r2SCAN run on Ge2 Si1 Sn1 (I-42d, No. 122), (Ge_Si + Si_Ge) defect complex, charge: 0 finished: close anti-site pair energy = 0.10 eV
r2SCAN run on D03 Ta₃W (Fm-3m, No. 225), (Ta_W + W_Ta) defect complex, charge: 0 finished: close anti-site pair energy = -0.08 eV
r2SCAN run on Mg1 Ru1 Sn4 (I4/mcm, No. 140), (Mg_Sn + Sn_Mg) defect complex, charge: 0 finished: close anti-site pair energy = 1.18 eV
r2SCAN run on Cu1 Ge1 Hf2 (P2₁/m, No. 11), (Cu_Ge + Ge_Cu) defect complex, charge: 0 finished: close anti-site pair energy = 0.39 eV
r²SCAN+rVV10 run on cadmium telluride (CdTe) (P6₄22, No. 181), (Cd_Te + Te_Cd) defect complex, charge: 0 finished: close anti-site pair energy = 3.04 eV
r2SCAN run on Al3 N4 Sc1 (Cm, No. 8), (Al_Sc + Sc_Al) defect complex, charge: 0 finished: close anti-site pair energy = -0.67 eV
r2SCAN run on N4 Ti1 Zr3 (Pm-3m, No. 221), (Ti_Zr + Zr_Ti) defect complex, charge: 0 finished: close anti-site pair energy = -0.20 eV
r2SCAN run on rock-salt zirconium carbide, (C_Zr + Zr_C) defect complex, charge: 0 (remark: ends as another defect, in which an exchanged atom lies far from the site that it was given) finished: close anti-site pair energy = 16.85 eV
r2SCAN run on Mg1 Se4 Zn3 (P-43m, No. 215), (Mg_Zn + Zn_Mg) defect complex, charge: 0 finished: close anti-site pair energy = -0.05 eV
r2SCAN run on Al5 Mo1 (P6₃22, No. 182), (Al_Mo + Mo_Al) defect complex, charge: 0 finished: close anti-site pair energy = 2.25 eV
r2SCAN run on B2 Fe5 Si1 (I4/mcm, No. 140), (B_Si + Si_B) defect complex, charge: 0 finished: close anti-site pair energy = 1.48 eV